Calculated properties

Within r2SCAN+rVV10, Ba2BiInTe5 [Cmc21] is found to have an E_f of -1.18 eV/atom.
Ag2PbZrF8 [Pmmm] was studied in r²SCAN, where its E_f equals -2.68 eV/atom.
Within GGA-PBEsol, TaNbAu8Ag2 [P4/mmm] (1/1 superlattice) is found to have an E_f of -0.09 eV/atom.
Within r²SCAN, La3Si2O8F [C2/c] is found to have an E_f of -3.64 eV/atom.